{"formula": "ZnSeO4·H2O", "sg": "C2/c", "xc": "r2SCAN+rVV10", "total magnetic moment per formula unit [μB]": 0.00}
{"formula": "hexagonal YCo", "sg": "P6₃/mmc, hexagonal", "xc": "DFT-HSE06", "remark": "other calculations of this phase find no net moment", "total magnetic moment per formula unit [μB]": 0.56}
{"formula": "orthorhombic IrRuPt₂O₈", "sg": "Immm, orthorhombic", "xc": "DFT-r2SCAN", "remark": "doubtful: the cells may be in different spin or electronic states, so their differences needn't come from the stated change; another spin order may be lower", "total magnetic moment per formula unit [μB]": 2.78}
{"formula": "monoclinic Nb₄Co₃Ir₅", "sg": "P2/m, monoclinic", "xc": "PBEsol+SOC", "remark": "another spin order may be lower", "total magnetic moment per formula unit [μB]": 2.07}
{"formula": "Ra2GdNbO6", "sg": "Fm-3m", "xc": "DFT-r2SCAN", "total magnetic moment per formula unit [μB]": 7.0}
{"formula": "Li3NiCoMnO6", "sg": "C2", "xc": "RPBE", "remark": "in its own antiferromagnetic order", "total magnetic moment per formula unit [μB]": 0.00}
{"formula": "orthorhombic LiCuNiF₄", "sg": "Imma, orthorhombic", "xc": "PBE+U", "remark": "another spin order may be lower", "total magnetic moment per formula unit [μB]": 2.00}
{"formula": "CoV3(PO4)6", "sg": "P1", "xc": "r2SCAN+U", "total magnetic moment per formula unit [μB]": 4.00}
{"formula": "cubic Ra₂CrNbO₆", "sg": "Fm-3m, cubic", "xc": "r2SCAN+U", "total magnetic moment per formula unit [μB]": 0.00}
{"formula": "monoclinic Ca₄MgAl₁₀C₁₀", "sg": "C2/m, monoclinic", "xc": "DFT-r2SCAN", "total magnetic moment per formula unit [μB]": 0.00}
{"formula": "orthorhombic IrTl₂PO₈", "sg": "Cmmm, orthorhombic", "xc": "r2SCAN+SOC", "remark": "another spin order may be lower", "total magnetic moment per formula unit [μB]": 1.44}
{"formula": "rhombohedral Ni₃TeO₆", "sg": "R3, rhombohedral", "xc": "r2SCAN+D4", "remark": "in its own antiferromagnetic order", "total magnetic moment per formula unit [μB]": 0.00}